HfFePt2 (I4/mmm) was studied in r²SCAN+SOC, where its local orbital moment on Hf for spin quantisation along the c axis equals -0.013 μ_B, its local orbital moment on Fe for spin quantisation along the c axis equals 0.063 μ_B and its orbital moment per Pt atom (M ∥ a) equals 0.028 μ_B. CdZnSe2 (I-42d) (carriers: both) was studied in HSE06 with spin-orbit coupling where it matters, averaged at 300 K, where its direction-averaged hole mass from HSE06 equals 0.67 m_e. Y2NiRuZn (Imm2) was studied in r²SCAN, where its interband ε2 at 3 eV equals 16 and its interband ε2 at 5 eV equals 5.7. Within r²SCAN, MoCr3 (Fm-3m) is found to have a μ_Mo of -0.97 μ_B. Within HSEsol, TaTiSi2C4 (P3m1) is found to have a lowest ω_opt(Γ) (< 0 if imaginary) of 79.82 cm-1. Within r²SCAN+U, Bi3CuO6 (P21) is found to have a principal EFG component Vzz at the Cu site of -7.99 ×10²¹ V/m², an asymmetry parameter η of the Cu EFG tensor of 0.15, a Cu NQCC (absolute value) of 42.5 MHz and a highest zero-field quadrupole resonance frequency of the Cu nuclei of 21.3 MHz. Within r²SCAN+DMFT at 600 K with a fixed double counting, γ′-TiNi3 (double counting: fixed, bands: r2scan, kelvin: 600) is found to have a magnetic-ion contribution to the states at the poorer edge of the DMFT gap (0 if there is no gap or a wide band sets it) of 0.00 %. Within HISS, a neutral Co-on-Zr antisite (CoZr) (14-fold site) in Zr6CoSn2 (P-62m) (calculated in a cell of 27 atoms) is found to have a DOS spin polarization near EF of 7.96 %, a total magnetic moment per cell of 4.396 μ_B and a largest single-site spin moment (m_max) of 2.039 μ_B. monoclinic NiP2 (C2/c) was studied in HSE06, where its enthalpy of formation equals -0.5 eV per atom. When it is measured, the formation enthalpy is -129.3 kJ/mol (298 K, relative to white phosphorus). the RbTmS2(0001) [R-3m]/Bi2Se3(0001) [R-3m] interface was studied in r²SCAN+rVV10, where its work of separation W_sep equals 0.297 J/m^2, its minimum interfacial distance equals 3.67 Å and its interface dipole (ID) equals -2.60 eV. MnTeS2 (P2/m) was studied in r²SCAN+rVV10, where its logarithmic volume derivative of the magnetic moment equals 0.22 and its bulk modulus (K) equals 19.8 GPa. Ca2Rh5Ga2Sn (P4/mbm) was studied in r²SCAN, where its cell volume per atom equals 17 Å³/atom. Within r²SCAN+U, GaRh2V3O12 (P-1) is found to have a net magnetic moment μ of 0.0 μ_B/atom. BaCuAl6 (P4/mmm) was studied in r²SCAN, where its bare Drude plasma energy equals 4.52 eV, its smallest principal Drude plasma energy ħω_p equals 3.14 eV, its position of the lowest plasmon resonance equals 12.76 eV, its solar absorptance αs (opaque) equals 40 %, its VLT (10 nm film) equals 15 % and its width of the hyperbolic region equals 0.00 eV. Within r²SCAN, Ta2NbW3Mo6 (Immm) is found to have an enthalpy of formation of -0.1 eV per atom. Within HSE06, Cu2Ga4S6IBr (P1) (at 3 GPa) is found to have a calculated smallest valence-to-conduction band gap at the same k-point of 2.363 eV.